DFT results

LiAsF6·H2O (space group Imma) by r²SCAN → volume of the conventional unit cell (44 atoms) 476.1 Å³
BiNaPI (space group R3m) by LDA → unit cell volume (hexagonal axes) 335.7 Å³, number of atoms in the cell 12, volume per atom 27.98 Å³
LaIr2In2 (space group I4/mmm) by GGA-PBEsol → unit cell volume (10 atoms) 216.2 Å³
CuAu-ordered InGaSb2 (space group P-4m2) by LDA → cell volume 122.8 Å³, number of formula units Z 1
Sn2CoLa6S14 (space group P3) by r²SCAN → cell volume V (Z = 1) 559.1 Å³
SmHoCl3 (space group C2/m) by r²SCAN+rVV10 → cell volume (Z = 4) 519.6 Å³, volume per atom 25.98 Å³
LaMgAg2Au4 (space group R-3m) by r²SCAN → unit-cell volume (hexagonal axes) 489.1 Å³, number of formula units Z 3, volume per atom 20.38 Å³
Cu3Ir (space group P-6m2) by vdW-DF-C09 → conventional cell volume (Z = 1) 49.56 Å³, volume per atom 12.39 Å³
W4TiHf (space group F-43m) by HSE → volume of the unit cell 423.1 Å³, number of formula units Z 4
ZnRuMo (space group I4mm) by r²SCAN → unit cell volume (6 atoms) 85.50 Å³, volume per atom 14.25 Å³
CoRb2Se2 (space group Ibam) by MACE-MPA-0 (machine-learned potential) (remark: not the ground state) → volume of the conventional unit cell 653.1 Å³, number of atoms in the cell 20, volume per atom 32.65 Å³
Heusler AlHfNi2 (space group Fm-3m) by rev-vdW-DF2 → unit cell volume 222.2 Å³, number of atoms in the cell 16, volume per atom 13.89 Å³
PaCs2I5F (space group I4mm) by r²SCAN+rVV10 → cell volume (18 atoms) 808.9 Å³, volume per atom 44.94 Å³
chalcopyrite AlCuSe2 by r²SCAN+D4 → conventional cell volume 341.8 Å³, number of atoms in the cell 16
Cs3SbS3 (space group R3m) by GGA-PBEsol → cell volume (hexagonal axes, Z = 3) 757.0 Å³
CoNiAsSb (space group P3m1) by SevenNet-l3i5 (machine-learned potential) → volume of the unit cell (Z = 1) 63.56 Å³, volume per atom 15.89 Å³
MnLiPO (space group Pmma) by BEEF-vdW → volume of the unit cell 106.0 Å³, number of atoms in the cell 8
RuY3Sb4 (space group P-3m1) by r²SCAN+rVV10 → cell volume V (64 atoms) 1697 Å³, volume per atom 26.51 Å³
β-Ga2O3 (space group C2/m) by r²SCAN → unit cell volume 211.2 Å³, number of atoms in the cell 20
baddeleyite-type NbON (space group P21/c) by r²SCAN+rVV10 → volume of the unit cell (Z = 4) 127.8 Å³
Cu2Pt3 (space group P-3m1) by EAM (force field) → unit cell volume 69.39 Å³, number of formula units Z 1
In2Sc3Y3N8 (space group P2/m) by GGA-PBEsol → cell volume V 203.6 Å³, number of atoms in the cell 16, volume per atom 12.72 Å³
GaYb (space group Cmcm) by r²SCAN → volume of the conventional unit cell 192.2 Å³, number of formula units Z 4
L12 Ir3Ti (space group Pm-3m) by HSE → unit cell volume (Z = 1) 56.56 Å³
Ni2PaLaSi2 (space group P-3m1) by r²SCAN → unit-cell volume (6 atoms) 114.4 Å³, volume per atom 19.06 Å³
MnMgSeTe (space group Pmm2) by GGA-PBEsol → unit-cell volume 110.9 Å³, number of formula units Z 1
ordered In0.5Al0.5Sb (space group P3m1) by PBE+D3 → volume of the conventional unit cell (4 atoms) 130.7 Å³, volume per atom 32.67 Å³
Y2AgAl3 (space group Cm) by r²SCAN → volume of the unit cell 256.2 Å³, number of formula units Z 2
TlSe-type InTlS2 by r²SCAN+rVV10 → conventional cell volume (16 atoms) 404.8 Å³, volume per atom 25.30 Å³
YPt2 (space group Fd-3m) by r²SCAN → cell volume (Z = 8) 449.8 Å³
KInTe2 (space group I-42d) by r²SCAN → unit cell volume (16 atoms) 651.2 Å³, volume per atom 40.70 Å³
Cs2ClBr (space group P4/mmm) by WC → unit-cell volume 141.4 Å³, number of formula units Z 1, volume per atom 35.36 Å³